Within MACE-MPA-0 (machine-learned potential), CaRuPtSi2 (I-4m2) is found to have a cell volume of 171.1 Å³, a number of atoms in the cell of 10 and a volume per atom of 17.11 Å³. Mn3NbP4O16 (Pm, no. 6) was studied in PBE+U, where its cell volume (24 atoms) equals 313.9 Å³ and its volume per atom equals 13.08 Å³. Within r2SCAN+rVV10, Ga2Pt2Ca (P4/nmm, no. 129) is found to have a cell volume (Z = 2) of 183.3 Å³. Within DFT (PBE), Si-III is found to have a cell volume of 296.2 Å³, a number of atoms in the cell of 16 and a volume per atom of 18.52 Å³.